formula  symmetry  case  theory  result
Cu1 Sn2 Zr1  P4/nmm  neutral Cu vacancy, Cu-rich regime  r2SCAN  defect formation energy (no ionic relaxation) 0.68 eV; net magnetic moment change Δμ 0.0 Bohr magnetons
orthorhombic SiAs2  -  neutral As vacancy, As-rich environment, lattice site 4h, frac. coords 0.1 0.61 0.5  r2SCAN+rVV10  defect formation energy (no ionic relaxation) 3.02 eV